Sr3BiN (P63/mmc), at 300 K by r²SCAN+rVV10 → third-order force as a percentage of the second-order force for classical thermal displacements 15, percentage share of four-phonon interactions in the scattering of heat-conducting phonons 13, wave-like tunneling share of κL in percent 5
Al8Mg3 (C2/m, No. 12) by r²SCAN → interband imaginary permittivity ε″ at 0.5 eV 153, interband imaginary permittivity ε″ at 0.75 eV 84, interband imaginary permittivity ε″ at 1 eV 54, interband imaginary permittivity ε″ at 1.25 eV 39, interband imaginary permittivity ε″ at 1.5 eV 34, interband imaginary permittivity ε″ at 2 eV 29
Ti6N (P-31m, No. 162), +1.5% isotropic strain within the (0001) plane by GGA-PBEsol → mean atomic volume 15.2 Å³/atom
CH on TiNBr by r²SCAN+rVV10 with HSE06 band edges (remark: unreliable, as it has next to no gap; this method failed a lab check: barrier for holes) → valence band discontinuity ΔEv (positive if higher in TiNBr) -0.971 eV
barium calcium tantalate (Ba3CaTa2O9) (P-3m1, No. 164) by r²SCAN → 11 component of the elastic stiffness tensor in Voigt notation 248 GPa, 12 component of the elastic stiffness tensor in Voigt notation 81.1 GPa, 13 component of the elastic stiffness tensor in Voigt notation 84.9 GPa, 33 component of the elastic stiffness tensor in Voigt notation 229 GPa, 44 component of the elastic stiffness tensor in Voigt notation 87.1 GPa, 14 component of the elastic stiffness tensor in Voigt notation -10.0 GPa
CoCa2F7 (Pnma, No. 62) by r²SCAN+U → hull distance 16 meV/atom, theoretical density 3.37 g/cm³
Bi2BaS4 (R-3m, No. 166) by LDA (remark: without LO-TO splitting) → highest optical phonon frequency at Γ 266 1/cm
high-temperature BaSiO3(001) on rhombohedral LaAlO3(0001) by r²SCAN+rVV10 → interface separation energy 1.05 J/m2, shortest distance across the interface 2.42 Å, potential step due to the interface dipole -0.696 eV